First-principles data

HSE06 with spin–orbit coupling run on Sr2Sb2O2Se3 in C2/m, holes finished: thermoelectric power (TEP) at 900 K with doping of 1e+18 per cubic centimetre = 585 μV K⁻¹, thermoelectric power (TEP) at 900 K with doping of 1e+19 per cubic centimetre = 395 μV K⁻¹, thermoelectric power (TEP) at 900 K with doping of 1e+20 per cubic centimetre = 215 μV K⁻¹, thermoelectric power (TEP) at 900 K with doping of 1e+21 per cubic centimetre = 82 μV K⁻¹